First-principles data

HSE06 predicts that Cs2AgTaTe4 (space group P-1, triclinic) has a calculated least direct gap of 1.92 eV and a calculated band gap with spin-orbit coupling of 1.84 eV.
HSE06 predicts that RbUO2(NO3)3 (space group R-3c, rhombohedral) has a calculated least direct gap of 4.93 eV, a calculated band gap with spin-orbit coupling of 4.64 eV and a calculated least direct gap with spin-orbit coupling of 4.64 eV.
r2SCAN+U+rVV10 gives RbCuRhCl6 (space group C2, monoclinic) a calculated least direct gap of 0.84 eV.
HSE06 predicts that In(NO3)3·5H2O (space group C2/c) has a calculated least direct gap of 5.75 eV and a calculated band gap with spin-orbit coupling of 5.73 eV.
B3LYP predicts that Cs3As (space group P63cm) has a calculated least direct gap of 0.74 eV.
HSE06 gives Rb2PaUS6 (space group Fm-3m, cubic) a calculated least direct gap of 1.65 eV.
HSE06 gives SrMg2BiSb (space group P3m1, trigonal) a calculated least direct gap of 1.60 eV, a calculated band gap with spin-orbit coupling of 0.84 eV and a calculated least direct gap with spin-orbit coupling of 1.09 eV.
HSE06 predicts that KNbS3 (space group P21/m, monoclinic) has a calculated least direct gap of 1.26 eV and a calculated band gap with spin-orbit coupling of 1.19 eV.
HSE06 gives Tb2MgS4 (space group I-42d, tetragonal) (remark: 4f levels left out) a calculated least direct gap of 3.13 eV.
r2SCAN predicts that half-Heusler HfRhSb has a calculated least direct gap of 1.93 eV.
r2SCAN+rVV10 predicts that BaLaAgTe2S (space group Cmcm, orthorhombic) has a calculated least direct gap of 1.73 eV and a calculated band gap with spin-orbit coupling of 1.16 eV.
r2SCAN+U gives MnGaNbO6 (space group P42nm, tetragonal) a calculated least direct gap of 1.34 eV.
r2SCAN predicts that CaSn(CO3)2 (space group P21/c, monoclinic) has a calculated least direct gap of 3.86 eV.
r2SCAN gives Li2BeB2O5 (space group C2/c, monoclinic) a calculated least direct gap of 6.49 eV.
r2SCAN0 predicts that CsTa3O6(SeO3)2 (space group P-3m1) has a calculated least direct gap of 5.36 eV.
HSE06 gives MnMoBO4 (space group P21, monoclinic) a calculated least direct gap of 3.21 eV, a density of 5.23 g/cm³ and an energy above competing phases of 60 meV/atom.